DFT (r2SCAN) gives Y4Se7 (P-42m) (remark: metallic, and in good metals electrons carry most of the heat) a ratio of bulk modulus to shear modulus of 1.86, a longitudinal speed of sound of 4.79 km/s, a transverse elastic wave velocity v_t of 2.68 km/s, an average sound velocity of 2.98 km/s, a Debye temperature of 307 K and a lower limit of lattice thermal conductivity of 0.68 W/(m·K).